First-principles data

Q: What does r2SCAN+rVV10 with HSE06 band edges give for Pmc21 AlInN2(010) [wurtzite (10-10)]/Pa-3 SrN2O6(111)?
A: The valence band lineup (film measured from the substrate) is 4.01 eV and the conduction band lineup (film measured from the substrate) is 0.75 eV.

Q: What does r2SCAN+rVV10 with HSE06 band edges give for Pmn21 Cu2ZnSiS4(010) on Fm-3m PbS(111)?
A: The valence band lineup (film measured from the substrate) is -1.66 eV.

Task: estimate the r2SCAN+rVV10 with HSE06 band edges result for P21 Te2O5(001) on Pnma GdAlO3(110) (remark: 4f levels left out).
Answer: valence band lineup (film measured from the substrate) -0.46 eV and conduction band lineup (film measured from the substrate) -3.96 eV

Q: What does r2SCAN+rVV10 with HSE06 band edges give for R-3m Bi2Te2Se(0001) on Fd-3m Si(111)?
A: The valence band lineup (film measured from the substrate) is 0.154 eV and the conduction band lineup (film measured from the substrate) is -0.665 eV.

Task: estimate the r2SCAN+rVV10 with HSE06 band edges result for F-43m GaSb(111)A/I222 Ag2BaSnSe4(010).
Answer: valence band lineup (film measured from the substrate) 0.02 eV and conduction band lineup (film measured from the substrate) -0.24 eV

Task: estimate the r2SCAN+rVV10 with HSE06 band edges result for Pm-3m Mg3NF3(100) on Fm-3m NiO(100).
Answer: valence band lineup (film measured from the substrate) 0.06 eV and conduction band lineup (film measured from the substrate) 0.91 eV

Q: What does r2SCAN+rVV10 with HSE06 band edges give for Pm-3m CsBr(110) on Cmcm Ta3N5(001)?
A: The valence band lineup (film measured from the substrate) is -1.92 eV and the conduction band lineup (film measured from the substrate) is 1.42 eV.

Q: What does r2SCAN+rVV10 with HSE06 band edges give for P212121 BaSiO3(001)/Pc Ag2ZnSiO4(010)?
A: The valence band lineup (film measured from the substrate) is -0.96 eV and the conduction band lineup (film measured from the substrate) is 3.32 eV.

Q: What does r2SCAN+rVV10 with HSE06 band edges give for Pbam PbZrO3(001) on C2/m Ga2O3(100), fit 2?
A: The valence band lineup (film measured from the substrate) is 1.05 eV and the conduction band lineup (film measured from the substrate) is 0.419 eV.

Q: What does hybrid DFT (HSE06) give for I-42d MgSiAs2(110)/I-42d CdGeAs2(110) (remark: this method missed its lab check)?
A: The valence band lineup (film measured from the substrate) is -0.61 eV and the conduction band lineup (film measured from the substrate) is 0.68 eV.

Task: estimate the r2SCAN+rVV10 result for P-4m2 AlInAs2(112) [zincblende (110)] on P-4m2 AlGaAs2(112) [zincblende (110)], fit 2 (remark: not checked against measurements).
Answer: valence band lineup (film measured from the substrate) 0.12 eV and conduction band lineup (film measured from the substrate) -0.12 eV

Task: estimate the r2SCAN+rVV10 with HSE06 band edges result for P42/mnm GeO2(110)/R-3m SrCN2(11-20).
Answer: valence band lineup (film measured from the substrate) -0.882 eV and conduction band lineup (film measured from the substrate) -1.54 eV

Task: estimate the r2SCAN+rVV10 with HSE06 band edges result for P-4m2 Ga2AsP(100) [zincblende (110)]/Cmcm BaCu4S3(011).
Answer: valence band lineup (film measured from the substrate) 0.271 eV and conduction band lineup (film measured from the substrate) 1.16 eV

Task: estimate the r2SCAN+rVV10 with HSE06 band edges result for Pnma BaCl2(100)/P42/mnm SnO2(110), coincidence cell 3.
Answer: valence band lineup (film measured from the substrate) 0.112 eV and conduction band lineup (film measured from the substrate) 3.51 eV

Q: What does r2SCAN+rVV10 with HSE06 band edges give for R-3 CaSnF6(01-12)/Cm InGa3N4(010) [wurtzite (11-20)]?
A: The valence band lineup (film measured from the substrate) is -4.29 eV and the conduction band lineup (film measured from the substrate) is 1.49 eV.

Q: What does r2SCAN+rVV10 with HSE06 band edges give for Cmcm BaZnOS(010)/F-43m InP(100)?
A: The valence band lineup (film measured from the substrate) is -1.95 eV and the conduction band lineup (film measured from the substrate) is 0.0499 eV.

Q: What does r2SCAN+rVV10 with HSE06 band edges give for Pm-3m Mg3NF3(100) on Fm-3m NaBr(100)?
A: The valence band lineup (film measured from the substrate) is 0.420 eV and the conduction band lineup (film measured from the substrate) is 0.565 eV.

Q: What does r2SCAN+rVV10 with HSE06 band edges give for F-43m BP(110)/F-43m CdSe(110)?
A: The valence band lineup (film measured from the substrate) is 0.53 eV and the conduction band lineup (film measured from the substrate) is 1.09 eV.

Task: estimate the r2SCAN+rVV10 with HSE06 band edges result for P63mc InN(11-20)/F-43m TiCoSb(110).
Answer: valence band lineup (film measured from the substrate) -0.86 eV and conduction band lineup (film measured from the substrate) -1.58 eV

Task: estimate the r2SCAN+rVV10 with HSE06 band edges result for P63/mmc MgMoN2(0001)/R-3m Sr3V2O8(0001).
Answer: valence band lineup (film measured from the substrate) 5.12 eV and conduction band lineup (film measured from the substrate) 1.17 eV

Task: estimate the r2SCAN+rVV10 with HSE06 band edges result for P-4m2 InGaAs2(100) [zincblende (110)]/I-42d AgAlSe2(101).
Answer: valence band lineup (film measured from the substrate) 0.99 eV and conduction band lineup (film measured from the substrate) -0.77 eV

Q: What does r2SCAN+rVV10 with dielectric-dependent hybrid r2SCAN band edges give for I-42d ZnGeAs2(101)/I-42d MgSiAs2(101), coincidence cell 2 (remark: not checked against measurements)?
A: The valence band lineup (film measured from the substrate) is 0.76 eV and the conduction band lineup (film measured from the substrate) is -0.24 eV.

Task: estimate the r2SCAN+rVV10 with HSE06 band edges result for R-3m KPrS2(10-14)/I-42d CuInSe2(110) (remark: 4f levels left out).
Answer: valence band lineup (film measured from the substrate) -1.05 eV and conduction band lineup (film measured from the substrate) 1.29 eV

Task: estimate the r2SCAN+rVV10 with HSE06 band edges result for Fm-3m CaF2(110)/Fd-3m La2Zr2O7(110).
Answer: valence band lineup (film measured from the substrate) -2.39 eV and conduction band lineup (film measured from the substrate) 1.56 eV

Task: estimate the r2SCAN+rVV10 with HSE06 band edges result for Fm-3m RbI(110)/P42/mnm TiO2(110), coincidence cell 2.
Answer: valence band lineup (film measured from the substrate) 1.07 eV and conduction band lineup (film measured from the substrate) 2.30 eV

Task: estimate the r2SCAN+rVV10 with HSE06 band edges result for F-43m BN(110)/F-43m CdTe(110).
Answer: valence band lineup (film measured from the substrate) -2.11 eV and conduction band lineup (film measured from the substrate) 2.39 eV

Q: What does r2SCAN+rVV10 with HSE06 band edges give for Pnma MoO3(100)/P-4m2 Ga2AsP(100) [zincblende (110)]?
A: The valence band lineup (film measured from the substrate) is -2.97 eV and the conduction band lineup (film measured from the substrate) is -1.53 eV.

Task: estimate the r2SCAN+rVV10 with HSE06 band edges result for P-4m2 Ga2AsP(112) [zincblende (110)] on I-42d ZnGeAs2(110), fit 2 (remark: not checked against measurements).
Answer: valence band lineup (film measured from the substrate) -0.29 eV and conduction band lineup (film measured from the substrate) 0.45 eV

Q: What does r2SCAN+rVV10 give for P-4m2 InGaAs2(100) [zincblende (110)]/F-43m GaAs(110) (remark: not checked against measurements)?
A: The valence band lineup (film measured from the substrate) is 0.14 eV and the conduction band lineup (film measured from the substrate) is -0.55 eV.

Q: What does r2SCAN+rVV10 give for I-42d CuAlTe2(110)/I-42d CuInSe2(110), coincidence cell 3 (remark: this method missed its lab check)?
A: The valence band lineup (film measured from the substrate) is 0.11 eV and the conduction band lineup (film measured from the substrate) is 1.66 eV.

Q: What does r2SCAN+rVV10 with HSE06 band edges give for P3221 SiO2(01-11)/F-43m NdPdBi(110) (remark: 4f levels left out)?
A: The valence band lineup (film measured from the substrate) is -4.94 eV and the conduction band lineup (film measured from the substrate) is 2.71 eV.

Task: estimate the r2SCAN+rVV10 with HSE06 band edges result for Fm-3m Ar(111) on P21/m V2O5(001).
Answer: valence band lineup (film measured from the substrate) -1.17 eV and conduction band lineup (film measured from the substrate) 6.41 eV